{"formula": "orthorhombic CaNiGe2 (100) surface", "sg": "Cmcm", "case": "outermost layer CaNiGe2, subsurface CaNiGe2", "xc": "r2SCAN", "specific surface energy [J/m2]": 1.05}
{"formula": "Sr2AlSbO6", "sg": "Fm-3m", "xc": "r2SCAN", "high-frequency dielectric constant ε_∞ (r2SCAN)": 3.64}
{"formula": "defect chalcopyrite HgIn2Se4", "xc": "r²SCAN+rVV10", "mean Bader basin volume V_Bader of Hg [Å³]": 26.5, "mean Bader basin volume V_Bader of In [Å³]": 21.0, "mean Bader basin volume V_Bader of Se [Å³]": 32.8}
{"formula": "orthorhombic DyCuS2", "sg": "Pnma", "xc": "r2SCAN", "remark": "4f levels left out", "theoretical energy band gap [eV]": 1.85}
{"formula": "rhombohedral CdAlSbSe", "sg": "R3m", "xc": "HSE06", "mean atomic volume [Å³/atom]": 29.0}
{"formula": "tetragonal ZnBeSi2N4", "sg": "I-4", "case": "P_Si, at (0, 0, 0.5) on the 2b Wyckoff position", "xc": "r²SCAN with HSE06 band edges", "(1+/0) charge transition level above the VBM [eV]": 4.71, "(1+/0) charge transition level below the CBM [eV]": 0.07}
{"formula": "hexagonal Y3PtGa3Ge2", "sg": "P-62m", "xc": "r2SCAN", "d_NN(Pt–Ga) [Å]": 2.67, "d_NN(Ga–Ge) [Å]": 2.75, "d_NN(Y–Pt) [Å]": 2.89}
{"formula": "triclinic V7(BO3)8", "sg": "P1", "xc": "r²SCAN+U", "magnetic moment per atom [μB/atom]": 0.28}
{"formula": "trigonal AcHf2N3", "sg": "P-3m1", "xc": "r2SCAN", "mean atomic volume [Å³/atom]": 14.0}
{"formula": "cubic EuRuCdH6", "sg": "F-43m", "xc": "r2SCAN", "CBM effective mass [m0]": 0.66}
{"formula": "cubic FePd", "sg": "Pm-3m", "lab value": "FePd (disordered fcc, Fm-3m): saturation moment per atom = 1.5 μB (298 K, atomically disordered)", "xc": "vdW-DF-cx", "remark": "not the ground state", "magnetic moment per atom [μB/atom]": 1.68}
{"formula": "arsenopyrite-type RhP2", "case": "evaluated at temperature T = 600 K", "xc": "r2SCAN", "cubic anharmonic force as a percentage of the harmonic force at classical thermal displacements": 16, "percentage contribution of four-phonon processes to the scattering of heat-carrying phonons": 3, "percentage of κ_lat carried by phonon coherences": 1}
{"formula": "tetragonal YNb2Ir2", "sg": "I4/mmm", "xc": "r2SCAN", "g(E_F) [per eV per atom]": 0.64}
{"formula": "orthorhombic TiGeO4", "sg": "Cmmm", "xc": "r2SCAN", "maximum polar-mode LO frequency ω_LO [1/cm]": 813}
{"formula": "rhombohedral MnSiF6", "sg": "R-3", "xc": "r²SCAN+U shifted to the HSE06 gap", "direct optical absorption onset E_onset at 1 μm⁻¹ [eV]": 7.38, "theoretical absorption onset relative to the band gap [eV]": 0.46, "direct optical absorption onset E_onset at 10 μm⁻¹ [eV]": 9.83, "optical absorption coefficient for vertical transitions at a wavelength of 589 nm [per μm]": 0.00, "ideal solar cell efficiency for a 0.5 μm thick absorber with direct absorption only [%]": 0.0}
{"formula": "BaSr2In3", "sg": "P4/mmm", "xc": "r2SCAN", "unscreened free-carrier plasma energy ħω_p [eV]": 4.80, "minimum Drude plasma frequency over polarization directions [eV]": 4.34, "lowest volume plasmon energy E_p [eV]": 9.67, "plasmonic quality factor −ε_1/ε_2 at 633 nm": 0.51, "fraction of incident sunlight absorbed by an opaque specimen [%]": 35, "visible light transmittance of a 10 nm film [%]": 33}